DFT results

Task: estimate the r2SCAN meta-GGA result for ZnMgAgF6 [C2/c] (for T = 300 K).
Answer: κL ∥ a (within one 100 nm grain) 3.3 W/(m K), intragranular κ_lat along the b axis (grain size 100 nm) 2.5 W/(m K) and c-axis κph within one 100 nm crystallite 2.1 W/(m K)

Task: estimate the r2SCAN meta-GGA result for a sheet of CuC4N2H4Cl2.
Answer: ionization energy 5.90 eV

Q: What does r2SCAN+U give for PaCo2Cs2O6 [P21/m]?
A: The electron effective mass m* is 11.00 m_0.

Task: estimate the HSE06 hybrid DFT result for Cm3NbO7 [Cmcm].
Answer: calculated energy band gap 3.71 eV